First-principles data

Within PET-MAD, harmonic, on a structure that the potential relaxed and DFT didn't, ordered CuTe0.2S0.8 [P-3m1] is found to have an upper edge divided by lower edge of the lowest-frequency gap in the phonon spectrum computed with a machine-learning force field (1 without a gap) of 1.16, an EZP (ML potential) of 34.2 meV/atom and a vibrational entropy at 298 K by a learned potential of 66.6 J/(mol K). Na4Mn3Sb2O10 [P-1] was studied in a learned potential, harmonic, on a structure that the potential relaxed and DFT didn't, where its upper edge divided by lower edge of the lowest-frequency gap in the phonon spectrum computed with a machine-learning force field (1 without a gap) equals 1.02, its EZP (ML potential) equals 61.6 meV/atom and its vibrational entropy at 298 K by a learned potential equals 380 J/(mol K). Within PET-MAD, harmonic, on a structure that the potential relaxed and DFT didn't, HfO(C2O4) [C2/c] is found to have an upper edge divided by lower edge of the lowest-frequency gap in the phonon spectrum computed with a machine-learning force field (1 without a gap) of 1.16, an EZP (ML potential) of 106.0 meV/atom and a vibrational entropy at 298 K by a learned potential of 134.4 J/(mol K).